Q: What does r²SCAN give for aluminum oxide (space group C2/m)?
A: The bulk modulus is 194 GPa.
Experimentally, Al2O3 (corundum, R-3c) has a bulk modulus of 254 GPa (adiabatic).

Task: estimate the HSE result for W2Si2O7 (space group C2/m).
Answer: computed band gap 3.0 eV

Q: What does r²SCAN give for YPtSi3 (space group P2/m)?
A: The volume is 18 Å³/atom.

Q: What does r²SCAN give for Hf4TiSn3O16 (space group P1)?
A: The shear modulus is 82 GPa and the Young's modulus is 214 GPa.